Simulation summary

[r²SCAN+rVV10] C4H8Cl2CoO2 (C2/c, no. 15): net moment = 0.2 μB per atom
[r2SCAN] Sc2ZrNi4Si4 (Immm, no. 71): quadrupole coupling size (Zr) = 5.52 MHz, highest NQR line (Zr) = 1.63 MHz, field gradient Vzz (Ni) = -2.83 ×10²¹ V/m², field gradient's asymmetry (Ni) = 0.41, quadrupole coupling size (Ni) = 11.1 MHz, highest NQR line (Ni) = 5.70 MHz
[r2SCAN] La3Fe8B6 (Fmmm, no. 69): net moment = 0.0 μB per atom
[r²SCAN+rVV10] Sr3GaP3 (Cmce, no. 64), 600 K: lattice thermal conductivity (a) = 1.3 W/(m K), lattice thermal conductivity (b) = 1.3 W/(m K), lattice thermal conductivity (c) = 1.5 W/(m K)
[r2SCAN] La3Ni3Ge (C2/m, no. 12): mean Bader charge (La) = 1.19 e, mean Bader charge (Ni) = -0.96 e, mean Bader charge (Ge) = -0.69 e
[PBEsol] ScAgLi2 (Fm-3m), on the lattice of ScAgZn2: density of states within about 0.2 eV of the Fermi level = 1.292 states/eV per atom, mean Fermi velocity = 2.591 10⁵ m/s
[PET-OMat-S (machine-learned potential)] RbCdP (P6_3/mmc, no. 194): bulk modulus = 27 GPa
[PBEsol] SrMgCd5 (I-4m2, no. 119): density of states within about 0.2 eV of the Fermi level = 0.310 states/eV per atom
[r²SCAN + spin-orbit coupling] Ca2MgTeO6 (P2_1/c, no. 14), p-type carriers (remark: The holes are so heavy that they may hop rather than move in bands, which the calculation assumes): Seebeck coefficient at 900 K (doping 1e+18 per cm³) = 885 μV/K, Seebeck coefficient at 900 K (doping 1e+19 per cm³) = 687 μV/K, Seebeck coefficient at 900 K (doping 1e+20 per cm³) = 488 μV/K, Seebeck coefficient at 900 K (doping 1e+21 per cm³) = 291 μV/K
[PET-OMat-S (machine-learned potential)] Ga4B2As3Sb3 (P3m1, no. 156): lowest optical phonon at the zone centre (negative if imaginary) = 30.62 cm⁻¹
[HSE06] cubic zinc sulphide, +1% uniaxial deformation along [001]: calculated band gap = 3.4 eV [experimental value: unstrained ZnS (sphalerite, F-43m): band gap 3.6 eV (at Γ)]
[r2SCAN] BaCa2V2O8 (R-3): bulk modulus = 89 GPa
[r²SCAN and r²SCAN+rVV10] Bi3InSn2Se8 (C2/m, no. 12): static permittivity = 53
[HSE06] NaAgYInI6 (R3, no. 146), ε_biax = +1% in the (0001) plane: lowest optical phonon at the zone centre (negative if imaginary) = 22.99 cm⁻¹
[r²SCAN+rVV10] Y6SiTe5 (C2/m, no. 12): volume = 28 Å³ per atom
[HISS+SOC] Ge2STeSe2 (Cm, no. 8): calculated band gap = 1.3 eV
[HSE06] NbMoSe4 (P-6m2): calculated band gap = 0.1 eV
[r²SCAN+rVV10] AgMo(PO4)F2 (P2_1/c, no. 14): energy of formation = -2.1 eV per atom
[r2SCAN] MgAl2(PO4)3 (Cc, no. 9): field gradient Vzz (Mg) = 1.46 ×10²¹ V/m², field gradient's asymmetry (Mg) = 0.74, quadrupole coupling size (Mg) = 7.00 MHz, highest NQR line (Mg) = 1.93 MHz
[r²SCAN+rVV10] Fr2LiAcBr6 (Fm-3m, no. 225): energy of formation = -2.1 eV per atom
[r2SCAN] ScFe3Ge2 (P63/mmc): elastic constant (C11) = 207 GPa, elastic constant (C12) = 124 GPa, elastic constant (C13) = 50.6 GPa, elastic constant (C33) = 153 GPa, elastic constant (C44) = 67.7 GPa
[r2SCAN] KNaCuP (P2_1/m, no. 11): energy above hull = 13 meV/atom, cohesive energy = 2.74 eV/atom, density = 2.87 g/cm³
[r2SCAN] ZrRhAu (I4mm, no. 107): volume = 18 Å³ per atom
[r²SCAN+rVV10] CdSnAs2(110) (I-42d)/InGaAs2(112) (P-4m2) [zincblende (110)] stack, lattice match 3 (remark: not checked against measurements): valence offset (film less substrate) = -0.04 eV, conduction offset (film less substrate) = -0.27 eV
[r²SCAN+rVV10] Tl2Hg3S4 (C2/c, no. 15): bulk modulus = 28 GPa
[r2SCAN] Ca2PtTe4O10Cl2 (P-1, no. 2): mean Bader charge (Ca) = 1.67 e, mean Bader charge (Pt) = 0.88 e, mean Bader charge (Te) = 2.33 e, mean Bader charge (Cl) = -0.69 e, mean Bader charge (O) = -1.21 e
[r2SCAN] Sr2Ga3 (Fdd2, no. 43): width of hyperbolic range = 0.00 eV, mean interband ε2 from 800 to 2500 nm = 35
[r2SCAN] Y4ScIn2 (R-3m, no. 166): net moment = 0.4 μB per atom
[r²SCAN+rVV10] Hg3Ga2I2 (P2/m, no. 10): states at Fermi level with spin-orbit coupling = 0.19 per eV per atom
[r2SCAN] Ca2NiAu (Amm2): mean Bader basin volume (Ca) = 15.2 Å³, mean Bader basin volume (Ni) = 28.6 Å³, mean Bader basin volume (Au) = 35.1 Å³
[r²SCAN with HSE06 band edges] MgCdO2 (Cm), Cd vacancy, site 2a at 0.51 0 0.51: zero phonon line (electron capture at charge -1) = 0.41 eV, relaxation energy (electron capture at charge -1) = 0.66 eV, mean phonon energy (electron capture at charge -1) = 53 meV, lower bound on the Huang Rhys factor (electron capture at charge -1) = 12.5, classical barrier to nonradiative capture (electron capture at charge -1) = 0.02 eV
[r²SCAN+U] CaMn(PO4)2 (C2/m, no. 12): shear modulus = 63.4 GPa, Young's modulus = 153 GPa, Poisson ratio = 0.21, density = 3.41 g/cm³, hydrostatic bulk modulus = 77.8 GPa, universal anisotropy index = 0.83